Formula	Space group	System	Functional	Remark	Result	measured
Bi3ScSe6	P21/m	(100) surface, ending in Bi over Se, from the bulk band edges	r2SCAN+rVV10	-	surface electron affinity 3.98 eV	-
C₂SiTi	P3m1	(112̄0) surface, 9.7 Å slab	HSE	-	surface electron affinity 2.86 eV	-
CdHg₂Te₃	I4̄m2	(100) surface, 9.2 Å slab	HSE	-	surface electron affinity 4.02 eV	-
Al2(SeO3)3	P63/m	(10-10) surface, ending in O over Se and 2 O, from the bulk band edges	HSE	-	surface electron affinity 2.58 eV	-
CrO₅P	-	substitutional N impurity at the P site in a sheet, 1 out of 4	GGA-PBEsol	-	electron affinity 5.66 eV	-
Bi₂O₉SrTa₂	Cmc2₁	(100) surface, O termination above Bi, from the bulk band edges	r2SCAN+rVV10	-	surface electron affinity 2.50 eV	Bi2O9SrTa2 (Cmc21): surface electron affinity 3.4 eV (film, XPS)
Ruddlesden-Popper Al₂La₂O₇Sr	-	(101) surface, O termination above La, from the bulk band edges	HSE	-	surface electron affinity 0.45 eV	-
AgInAl4Te8	C2	(001) surface, ending in half a plane of Te over Te and AgAl, from the bulk band edges	HSE	-	surface electron affinity 4.89 eV	-
Ba₂O₃Sr	Fddd	(102) surface, half a layer of Ba₂O₂ termination above BaSrO₂, from the bulk band edges	r²SCAN	-	surface electron affinity 0.57 eV	-
B₄WY	Pbam	(211) surface, B4WY termination above B4WY, from the bulk band edges	r²SCAN	-	surface electron affinity 3.99 eV	-
ordered ZnSe₀.₈₇₅S₀.₁₂₅	F4̄3m	(100) surface, half a layer of Zn termination above 4 Se, from the bulk band edges	r²SCAN	-	surface electron affinity 3.70 eV	-
half-Heusler DyPtSb	-	(100) surface, DySb termination above Pt, from the bulk band edges	r²SCAN	4f levels left out	surface electron affinity 3.04 eV	-
ordered AgGaTe₁.₅S₀.₅	C2	(001) surface, Ag termination above Te, from the bulk band edges	HSE	-	surface electron affinity 3.97 eV	-
Ba₂La₂NiO₁₂Te₂	R3̄	(101̄7) surface, half a layer of O termination above O, from the bulk band edges	r2SCAN+U	-	surface electron affinity 3.15 eV	-
Er(OH)2Cl	P21/m	(10-1) surface, ending in O over H, from the bulk band edges	HSE	4f levels left out	surface electron affinity 1.07 eV	-
Ru2TiSi	Fm-3m	(111) surface, ending in Ru over Si, from the bulk band edges	HSE	-	surface electron affinity 3.14 eV	-
CsAgS3	C2/c	(110) surface, 10.3 Å film	GGA-PBEsol	doubtful: a label or description may not fit the structure that was computed	surface electron affinity 3.29 eV	-
beta2-F₆Na₂Th	-	(101̄1) surface, half a layer of F termination above F and NaF, from the bulk band edges	HSE	-	surface electron affinity 1.84 eV	-
layered LiO₂Rh	R3̄m	(0001) surface, half a layer of Li termination above O, from the bulk band edges	HSE	-	surface electron affinity 0.38 eV	-
C₂₄H₁₈CuN₂O₈	P1̄	(101) surface, OH (out of OH₂) termination above C₂OH (out of C₃OH), C₅O₂H₃ (out of C₅O₂NH₄) and Cu, from the bulk band edges	HSE	-	surface electron affinity 4.07 eV	-
K2TiF6	P-3m1	(10-10) surface, ending in K over F, from the bulk band edges	HSE	-	surface electron affinity 1.86 eV	-
AsF₅ORb₂	I4mm	(100) surface, 5.9 Å slab	PBEsol+D3(BJ)	-	surface electron affinity 2.06 eV	-
WMo2S6	-	sheet, +4.5% biaxial strain in its plane	MS2	-	electron affinity 5.09 eV	-
BaTb2S4	Pnma	(001) surface, ending in S over BaS, from the bulk band edges	HSE	4f levels left out	surface electron affinity 3.63 eV	-
CuC4NH3I	P-1	sheet, 2 layers	DFT-LDA	-	surface electron affinity 3.83 eV	-
C₁₂H₁₂Cl₄Cu₂N₆	C2/c	(001) surface, H termination above CH, H (out of CuH), C (out of C₂H), C, Cl, N, C (out of CCl), CH (out of C₂H), Cu (out of CuH), C and NH₂Cl, from the bulk band edges	r2SCAN+rVV10	-	surface electron affinity 3.93 eV	-
AlLaO₆W	P312	(112̄0) surface, 10.1 Å slab	HSE	-	surface electron affinity 3.65 eV	-
ordered In₀.₆Ga₀.₄P₀.₂As₀.₈	Cm	(010) surface, 6.2 Å slab	DFT-LDA	-	surface electron affinity 4.74 eV	-
Ag₂Se₄Sn₃	C2/m	(110) surface, half a layer of Sn termination above Se, from the bulk band edges	HSE	-	surface electron affinity 4.47 eV	-
F₇LaTi	P2₁/c	(100) surface, F termination above TiF₄, from the bulk band edges	r²SCAN	-	surface electron affinity 5.12 eV	-
ordered In₀.₅Ga₀.₅As₀.₅P₀.₅	R3m	(011̄8) surface, GaAs termination above InP, from the bulk band edges	r2SCAN+rVV10	-	surface electron affinity 4.62 eV	-
Al₂Ba₅Er₂O₁₃Zr	P6₃/mmc	(0001) surface, Al termination above 3 O, from the bulk band edges	HSE	4f levels left out	surface electron affinity 1.58 eV	-